{"compound": "NiPdIn2", "space_group": "Fm-3m", "method": "r2SCAN", "ΔHf [eV atom⁻¹]": -0.31}
{"compound": "W15Te6Se14S10", "space_group": "P-6", "method": "HSE06+D3", "ΔHf [eV atom⁻¹]": -0.59}
{"compound": "Sr3Al2Cd4", "space_group": "C2/m", "method": "PBEsol", "ΔHf [eV atom⁻¹]": -0.29}
{"compound": "W3B2", "space_group": "P4/mbm", "method": "HSE06", "remark": "doubtful: it includes the strain energy of another functional's geometry", "ΔHf [eV atom⁻¹]": -0.28}